{"compound": "FeCo7", "space_group": "P4/mmm", "method": "r²SCAN", "unit cell volume [Å³]": 88.56, "number of atoms in the cell": 8}